Task: estimate the r2SCAN+U result for ilmenite-type manganese metastannate.
Answer: electrons per atom (filled shells, O 2p) 5.1 and band centre from the valence band top (filled shells, O 2p) -3.47 eV